Compound & Space group & Case & Method & Remark & Fermi-surface average of vF [10⁵ m/s] \\
\hline
LaLuC2 & R-3m & at the lattice parameters of LuLaO2 & vdW-DF-C09 & doubtful & 2.634 \\
NiPtPdMn & Pmmm & at the lattice parameters of MnCoPtNi & vdW-DF2 & doubtful & 3.152 \\